Calculated properties

Ti4SiC2 (Cmcm) was studied in r2SCAN+DMFT at 600 K with a fixed double counting, where its share of the density of states projected onto magnetic ions at the poorer gap edge in dynamical mean-field theory (0 if there is no gap or a wide band sets it) equals 0.00 %. Within WC, the (100) surface of Rb4GaI5 (I4) (11.2 Å film) (remark: doubtful: it includes the strain energy of another functional's geometry) is found to have a surface energy of 0.13 J/m². Within r2SCAN with the coupling to phonons, BaIn2Ge2 (P-3m1) is found to have a linear specific heat coefficient γel (r2SCAN, incl. any SOC correction) of 1.09 mJ/(mol K²). Within DFT-r2SCAN, YPd4Si (Cmmm) is found to have an orbital-resolved DOS at EF for Y 4d (eV⁻¹ per Y atom) of 0.46, an orbital-resolved DOS at EF for Pd 4d (eV⁻¹ per Pd atom) of 0.25 and an orbital-resolved DOS at EF for Si 3p (eV⁻¹ per Si atom) of 0.57. CeTh3S8 (I4/mmm) was studied in DFT-r2SCAN, where its closest Ce–S contact distance equals 2.86 Å and its closest Th–S contact distance equals 2.89 Å. Al2SeS (R3m) was studied in DFT-PBEsol, where its second-order elastic constant C44 equals 8.60 GPa, its Poisson's ratio (Voigt–Reuss–Hill average) equals 0.228, its longitudinal acoustic velocity (polycrystalline average) equals 3.926 km/s, its polycrystalline transverse sound velocity equals 2.331 km/s and its ΘD (elastic) equals 287.1 K. Within r2SCAN shifted to the HSE06 gap, CsNi(CN)2Cl (I4/mmm) is found to have a photon energy hν at the 1 per micron onset of direct absorption of 4.19 eV, a calculated absorption onset relative to the band gap of 0.23 eV, a photon energy hν at the 10 per micron onset of direct absorption of 4.19 eV, an α at 589 nm (direct transitions only) of 0.00 per μm and a maximum theoretical PV efficiency for a 0.5-micrometer-thick absorber (direct absorption only) of 0.0 %. Within DFT (LDA), Ag-site Cu in SrAg2Si2 (I4/mmm) (Cu doping level: 25%) is found to have a density of electronic states g(E) within roughly 0.4 eV on either side of the Fermi level of 0.327 states/eV per atom. Within Meep, on r2SCAN+rVV10, Ag3GeTe4 (I-42m) is found to have a wire-grid extinction ratio (ER) at λ = 248 nm of 36.7 dB and a wire-grid transmittance T at λ = 248 nm of 43 %. Within r2SCAN + SOC, LaZnSbO (P4/nmm) (remark: The undoped crystal's own electrons and holes change the coefficient by 10 μV/K or more up to 10¹⁹ per cm³ at 300 K, up to 10²⁰ at 600 K and up to 10²⁰ at 900 K, and the second set's often at heavier doping and lower temperature too. Those values, of which some even have their sign reversed, hang on the gap, and on giving electrons and holes the same relaxation time. r2SCAN can close a real gap. HSE06 gives these bands a gap of 0.36 eV) is found to have a S (undoped, τ ∝ 1/DOS, 300 K) of -84 μV/K, a S (undoped, τ ∝ 1/DOS, 600 K) of -103 μV/K and a S (undoped, τ ∝ 1/DOS, 900 K) of -108 μV/K. Ra3In4Se5 (P-3m1) was studied in r2SCAN+rVV10, where its magnetic moment equals 0.00 μB/atom. fcc Ni(100) with a fcc Cu(100) overlayer, fit 2 was studied in r2SCAN+rVV10, where its work of separation equals 4.85 J/m², its shortest film–substrate distance equals 2.49 Å and its work function of the film minus that of the substrate equals -0.407 eV. Hf4Fe3Ir (P4/mmm) was studied in HSE12s, where its calculated energy gap equals 0.00 eV. Within HSE06+D3(BJ), TiSn3SSe7 (Pm) (-1.6% biaxial strain in the (001) plane) is found to have a calculated energy gap of 0.00 eV. Mo4InGeC2 (P-6m2) was studied in DFT-r2SCAN, where its enthalpy of formation equals -0.08 eV per atom. RbTlGa2I4 (P2/m) was studied in DFT-HSE06, where its calculated energy gap equals 2.53 eV. Hf6VRh5 (Pmmn) was studied in DFT-r2SCAN, where its mean atoms-in-molecules (AIM) basin volume for Hf equals 14.0 Å³, its mean atoms-in-molecules (AIM) basin volume for V equals 14.5 Å³ and its mean atoms-in-molecules (AIM) basin volume for Rh equals 22.4 Å³. Pt5Ag3 (Amm2) was studied in PET-OMat-S (machine-learned potential), where its enthalpy of formation equals -0.03 eV per atom. Cu on Si's site in Cu2SiSeS2 (Imm2) (in the growth that favours it most) was studied in r2SCAN with HSE06 band edges (remark: further charges may be stable), where its formation energy (charge 0, Fermi level at VBM) equals 1.51 eV, its formation energy (charge -1, Fermi level at VBM) equals 1.61 eV, its formation energy (charge -2, Fermi level at VBM) equals 2.76 eV and its formation energy (charge -3, Fermi level at VBM) equals 4.58 eV. BaMgMnS3 (Cmcm) was studied in DFT-r2SCAN, where its per-axis rms displacement of Ba atoms from equilibrium at 298 K equals 0.114 Å, its per-axis rms displacement of Mg atoms from equilibrium at 298 K equals 0.117 Å, its per-axis rms displacement of Mn atoms from equilibrium at 298 K equals 0.100 Å and its per-axis rms displacement of S atoms from equilibrium at 298 K equals 0.102 Å. Within r2SCAN+rVV10, KCaCl3 (Pnma) is found to have a volume of 27.9 Å3/atom. Within HSE06+D3(BJ), C12H8AgN5O3 (C2) (at 4 GPa) is found to have a conduction-band effective mass of 1.77 m₀. Within HSE06 + SOC, the Al0.25Ga0.75As0.8125P0.1875/GaAs interface on a (110) GaAs substrate is found to have a conduction band discontinuity ΔEc (positive if higher in the second layer) of -0.229 eV, a valence band discontinuity ΔEv (positive if higher in the first layer) of -0.208 eV, a calculated band gap Eg of the first layer of 1.742 eV and a calculated band gap Eg of the second layer of 1.304 eV. Ca3Pa2ZrN6 (C2/m) was studied in DFT-r2SCAN, where its width of the photon-energy range with hyperbolic dispersion equals 0.00 eV and its ⟨ε2^inter⟩ (800–2500 nm) equals 6.7.